Computed values

Compound & Space group & System & Method & Remark & Result \\
\hline
dolomite (calcium magnesium carbonate) & - & substitutional lithium on the magnesium site (Li$_\text{Mg}$), optimal growth conditions for forming the defect & r2SCAN with HSE06 band edges & further charges may be stable & charge-state 0 formation energy (E$_F$ at the VB maximum) 1.21 eV; charge-state -1 formation energy (E$_F$ at the VB maximum) 3.09 eV \\
L-Mg$_2$NF & - & - & DFT-r2SCAN & - & rms atomic displacement of magnesium per Cartesian direction at 298 K 0.073 Å; rms atomic displacement of nitrogen per Cartesian direction at 298 K 0.067 Å; rms atomic displacement of fluorine per Cartesian direction at 298 K 0.111 Å \\
Cd5 Hg3 S8 & #156 & under biaxial strain of -3% in the (0001) plane & PET-MAD-S 1.6+D3(BJ) (machine-learned potential) & - & average volume per atom 25 Å^3/atom \\
BaAg2GeS4 & I-42m & holes & HSE06+SOC & - & maximum PF/τ at 300 K 4.9 ×10¹⁰ W/(m K² s); maximum PF/τ at 600 K 14 ×10¹⁰ W/(m K² s); maximum PF/τ at 900 K 24 ×10¹⁰ W/(m K² s) \\
La2 Ni1 Y1 & #62 & neutral lanthanum on the yttrium site (La$_\text{Y}$), relative to the pure elements, supercell of 32 atoms & DFT-HSE06 & doubtful: it includes the strain energy of another functional's geometry & ΔE$_f$ 0.1 eV \\
CuHfSn2S5 & Cmc21 & - & DFT-r2SCAN & - & DOS(E$_F$) (with SOC) 0.41 per eV per atom \\
Ba1 Mg3 N4 Ti1 & #8 & - & DFT-r2SCAN & - & vibrational Helmholtz free energy at 50 K 68 meV/atom; vibrational Helmholtz free energy at 100 K 66 meV/atom; vibrational Helmholtz free energy at 200 K 58 meV/atom; vibrational Helmholtz free energy at 298 K 43 meV/atom; vibrational Helmholtz free energy at 600 K -39 meV/atom; vibrational Helmholtz free energy at 1000 K -204 meV/atom \\
Ca3 Fe7 Mn1 O24 Sr5 & #8 & - & r2SCAN+U & - & calculated band-gap energy 0.0 eV \\